Simulation summary

GdCo2Si2 (I4/mmm), (001) surface, ending in Si over 2 Co and, on the other side, ending in Gd over Si
functional: r²SCAN
mean surface energy γ: 1.77 J m⁻²
mean surface stress (fxx + fyy)/2 (tension positive): 0.7 N/m